First-principles data

Compound; Symmetry; Theory; Result
Ba3SrSn2O8 (barium strontium tin oxide); Amm2; DFT-r2SCAN; "volume of the conventional unit cell 449.7 Å³; number of formula units Z 2; volume per atom 16.06 Å³"
Li2PtGe2 (lithium platinum germanide); Immm; DFT-r2SCAN; "unit cell volume 171.7 Å³; number of atoms in the cell 10"